When Ga<sub>6</sub>RhSr (P4/mmm) is calculated with MS-PBEl, the conventional cell volume (Z = 1) is 156.4 Å³. We ran DFT-PBE on Ge2STe (Pm) and found that its conventional cell volume (4 atoms) is 104.7 Å³. When MnTe (R-3m) is calculated with PBEsol+U, the cell volume V (hexagonal axes) is 148.5 Å³ and the number of formula units Z is 3. When SiF4 (C2/c) is calculated with HSE06+D3(BJ), the volume of the conventional unit cell (20 atoms) is 300.9 Å³. When Co<sub>5</sub>Ti (F-43m) is calculated with optB86b-vdW (remark: doubtful), the unit cell volume is 277.0 Å³ and the number of atoms in the cell is 24. When gittinsite (CaO<sub>7</sub>Si<sub>2</sub>Zr) is calculated with r2SCAN+D3(BJ), the volume of the conventional unit cell (22 atoms) is 271.1 Å³ and the volume per atom is 12.32 Å³. When CoH<sub>5</sub>Mn<sub>2</sub> (I4mm) is calculated with r2SCAN+rVV10, the cell volume (Z = 2) is 116.8 Å³. When fcc metallic silver is calculated with DFT-PBE, the unit cell volume is 71.32 Å³ and the number of atoms in the cell is 4. When BiLaNa<sub>2</sub>S<sub>3</sub>Te (Pm) is calculated with DFT-r2SCAN, the cell volume V is 215.8 Å³ and the number of formula units Z is 1. We ran SG4 on YBiO2Se (Cmcm) and found that its conventional cell volume is 350.0 Å³ and its number of atoms in the cell is 20. When CdSc<sub>2</sub> (I4/mmm) is calculated with DFT-PBEsol, the volume of the unit cell is 132.0 Å³ and the number of atoms in the cell is 6. When iron platinum (R-3m) is calculated with AM05, the conventional cell volume (hexagonal axes) is 80.81 Å³ and the number of formula units Z is 3. When Sr2PrSbO6 (P21/c) is calculated with DFT-r2SCAN, the unit cell volume is 299.0 Å³ and the number of atoms in the cell is 20. When In<sub>3</sub>PSe<sub>4</sub>Zn (P1) is calculated with DFT-PBEsol, the unit cell volume (Z = 1) is 237.3 Å³. We ran r2SCAN+rVV10 on SrSb2 (P21/m) and found that its conventional cell volume is 191.0 Å³ and its number of formula units Z is 2. We ran DFT-r2SCAN on Ce<sub>2</sub>Ge<sub>5</sub>Pt<sub>3</sub> (Ibam) and found that its unit cell volume (Z = 4) is 771.6 Å³. We ran DFT (LDA) on ordered Mg<sub>0.5</sub>Cd<sub>0.5</sub>SnSb<sub>2</sub> (I-4) and found that its unit cell volume (16 atoms) is 535.0 Å³ and its volume per atom is 33.44 Å³. We ran DFT-r2SCAN on BGa<sub>2</sub>LaRu<sub>2</sub> (P4/mmm) and found that its conventional cell volume (6 atoms) is 99.18 Å³. We ran PET-OMat-S (machine-learned potential) on As<sub>2</sub>BiP<sub>2</sub>Sb<sub>3</sub>Sc<sub>8</sub> (C2/m) and found that its unit cell volume is 728.0 Å³ and its number of atoms in the cell is 32. When KNa2Cu3P2 (R-3m) is calculated with DFT-r2SCAN, the unit cell volume (hexagonal axes, Z = 3) is 466.8 Å³. We ran rMS-RPBEl on Ca2AlO4 (I4/mmm) and found that its unit cell volume is 167.4 Å³, its number of formula units Z is 2 and its volume per atom is 11.96 Å³. When Cu<sub>5</sub>Ni<sub>4</sub>Sn<sub>3</sub> (P3m1) is calculated with vdW-DF2, the volume of the conventional unit cell is 183.7 Å³ and the number of atoms in the cell is 12. When MnPt<sub>2</sub>Sn (Fm-3m) is calculated with OFR2, the cell volume V is 259.2 Å³ and the number of atoms in the cell is 16. When FeGaRh<sub>2</sub> (P4/mmm) is calculated with DFT-r2SCAN, the cell volume is 53.40 Å³, the number of formula units Z is 1 and the volume per atom is 13.35 Å³.